DFT results

As measured, SnSe (orthorhombic, Pnma) has a band gap of 0.9 eV. When beta-tin(II) selenide is calculated with G₀W₀@r2SCAN, the onset of fast impact ionization (II) by conduction electrons in one-shot GW is 4.16 eV, the theoretical G0W0 quasiparticle gap used in the ionisation rate calculation is 0.65 eV, the onset energy of fast impact ionization for holes (G0W0) is 3.8 eV and the one-shot GW lifetime of electrons 15 eV above the bottom of the conduction band is 0.48 fs.